First-principles data

Task: estimate the DFT (r2SCAN) result for the (10-10) surface of Mg2ZnO3 (P-3m1) (ending in O (out of MgO) over Mg (out of MgO) and ZnO).
Answer: calculated gap at face 2.02 eV

Q: What does PET-OMat-S (machine-learned potential) give for Ge₅Si₂C (No. 35) (at 8 GPa)?
A: The lowest optical phonon at the zone centre (negative if imaginary) is 76.72 cm⁻¹.

Task: estimate the r2SCAN with HSE06 band edges result for a vacancy on the Cd sublattice (VCd) in Cd₃BeS₄ (No. 121) (Wyckoff position 2a (0, 0, 0)).
Answer: zero phonon line (electron capture at charge -1) 1.38 eV, relaxation energy (electron capture at charge -1) 0.53 eV, mean phonon energy (electron capture at charge -1) 35 meV, lower bound on the Huang Rhys factor (electron capture at charge -1) 15.2, classical barrier to nonradiative capture (electron capture at charge -1) 0.34 eV and emission peak if radiative (electron capture at charge -1) 0.85 eV

Q: What does r2SCAN+D3(BJ)-ATM give for NaHf₂N₃ (No. 164)?
A: The mean electronic relative permittivity is 6.777, the long-wavelength refractive index (mean over directions) is 2.603 and the birefringence (extraordinary less ordinary index) is -0.687.

Task: estimate the DFT (r2SCAN) result for MgPdGa₂ (No. 63).
Answer: bulk modulus 94 GPa

Q: What does r2SCAN+U shifted to the HSE06 gap give for O3-sodium chromite (No. 166)?
A: The refractive index at 589 nm (across c) is 2.03 and the refractive index at 589 nm (along c) is 1.87.

Task: estimate the DFT (r2SCAN) result for C24H26O6S2 (P-1).
Answer: r2SCAN gap without the coupling 3.03 eV

Q: What does DFT (r2SCAN) give for K₄H₃F (No. 221)?
A: The field gradient Vzz (H) is 0.00 ×10²¹ V/m² and the field gradient Vzz (F) is 0.00 ×10²¹ V/m².

Task: estimate the DFT (r2SCAN) result for SrNi₂Sn₂ (No. 12).
Answer: electrons per atom (filled shells, Ni 3d) 9.0, band centre from the Fermi level (filled shells, Ni 3d) -1.67 eV, electrons per atom (filled shells, Sn 5s) 1.6, band centre from the Fermi level (filled shells, Sn 5s) -7.58 eV, electrons per atom (filled shells, Sn 5p) 3.2 and band centre from the Fermi level (filled shells, Sn 5p) -2.75 eV

Q: What does DFT (r2SCAN) give for Na₃UNp₂S₆ (No. 12)?
A: The electrons per atom (filled shells, S 3p) is 4.7 and the band centre from the valence band top (filled shells, S 3p) is -3.74 eV.

Q: What does hybrid DFT (HSE06) give for AlSi₃C₃N (No. 156)?
A: The calculated band gap is 3.15 eV.

Q: What does DFT (r2SCAN) give for Ni6CuZn5 (Immm)?
A: The field gradient Vzz (Cu) is -0.78 ×10²¹ V/m², the field gradient's asymmetry (Cu) is 0.42, the quadrupole coupling size (Cu) is 4.13 MHz and the highest NQR line (Cu) is 2.13 MHz.

Q: What does r2SCAN+U+rVV10 give for TlPb₂MnCl₈ (No. 10)?
A: The electrons per atom (filled shells, Tl 6s) is 1.5, the band centre from the valence band top (filled shells, Tl 6s) is -4.47 eV, the electrons per atom (filled shells, Tl 6p) is 1.1, the electrons per atom (filled shells, Pb 6s) is 2.0, the band centre from the valence band top (filled shells, Pb 6s) is -6.82 eV and the electrons per atom (filled shells, Pb 6p) is 1.2.

Q: What does r2SCAN+rVV10 give for Bi₁₄Fe₁₂MoO₄₂ (No. 5)?
A: The largest atomic moment is 3.80 μB, the magnetisation is 0.00 T and the lead of parallel spins over the best other order is -223 meV per magnetic atom.

Q: What does DFT (r2SCAN) give for copper gallium diselenide (CuGaSe₂) (No. 156) (at a temperature of 300 K)?
A: The median free path (heat carriers) is 75 nm, the median speed (heat carriers) is 2.0 km/s and the median lifetime (heat carriers) is 34 ps.

Task: estimate the DFT (r2SCAN) result for Fe₃Co₄Al (No. 166).
Answer: largest atomic moment 3.07 μB, magnetisation 1.91 T, size of the spin polarisation at Fermi level 89 % and lead of parallel spins over the best other order 101 meV per magnetic atom

Task: estimate the DFT (r2SCAN) result for Mg2PdPt9 (P4/mmm).
Answer: states at Fermi level with spin-orbit coupling 0.85 per eV per atom

Q: What does r2SCAN+U give for Rb₃CeNb₂O₈ (No. 164)?
A: The magnetisation is 0.042 T.

Q: What does r2SCAN+U give for Sr₂GaMoO₆ (No. 14)?
A: The Curie temperature is 27 K, the mean field temperature is 35 K, the Curie Weiss temperature is 35 K, the magnon bandwidth is 36 meV, the spin wave stiffness is 88 meV Å² and the exchange stiffness is 0.29 pJ/m.

Q: What does DFT (r2SCAN) give for Co₃Ni₂Pt₂ (No. 12)?
A: The states at the Fermi level per eV per atom of its element (Co 3d) is 0.91, the states at the Fermi level per eV per atom of its element (Ni 3d) is 0.94 and the states at the Fermi level per eV per atom of its element (Pt 5d) is 0.33.

Q: What does DFT (r2SCAN) give for AgGa6 (P4/mmm)?
A: The unscreened plasma energy of free electrons is 8.46 eV, the least unscreened plasma energy over polarisations is 7.57 eV, the lowest plasmon is 13.57 eV, the plasmonic quality −ε1/ε2 at 633 nm is 0.88, the sunlight absorbed by an opaque piece is 18 % and the daylight through a 10 nm film is 8 %.

Q: What does DFT (r2SCAN) give for Zr₆PtSb₂ (No. 189)?
A: The mean Bader charge (Zr) is 1.07 e, the mean Bader charge (Pt) is -2.69 e and the mean Bader charge (Sb) is -1.88 e.

Task: estimate the DFT (r2SCAN) result for Y₂Co₂Ga (No. 71).
Answer: unscreened plasma energy of free electrons 3.30 eV, least unscreened plasma energy over polarisations 2.61 eV, lowest plasmon 13.59 eV, plasmonic quality −ε1/ε2 at 633 nm 0.00, sunlight absorbed by an opaque piece 45 % and daylight through a 10 nm film 26 %

Task: estimate the PET-OMat-S (machine-learned potential) result for a (112̄0) slab of titanium (Ti) (No. 166) (7.2 Å thick film).
Answer: surface energy 1.79 J/m2
As measured, Ti (P63/mmc) has a mean surface energy of 1.7 J/m².